Simulation summary

According to r²SCAN+rVV10, GaSb has a volume of 28 Å³/atom. At the DFT (r2SCAN) level, Sc2Zr2As3S [P4/mmm] shows a volume of 20 Å³/atom.